{"formula": "InGe2SbSe5", "sg": "P3m1", "xc": "rVV10", "K0 [GPa]": 36}
{"formula": "W2Si3As3S4", "sg": "P-3", "xc": "HSE06", "calculated energy band gap [eV]": 1.35}
{"formula": "TiIrPdAl", "sg": "I-4m2", "xc": "r2SCAN", "V/N [Å³/atom]": 14.5}
{"formula": "LaWFe11", "sg": "Imm2", "xc": "r2SCAN", "remark": "metallic, and in good metals electrons carry most of the heat", "Pugh's ductility index (B/G)": 1.85, "compressional wave velocity [km/s]": 5.11, "transverse sound velocity [km/s]": 2.86, "Debye sound velocity vD [km/s]": 3.18, "Debye temperature [K]": 395, "minimum lattice thermal conductivity [W/m-K]": 1.0}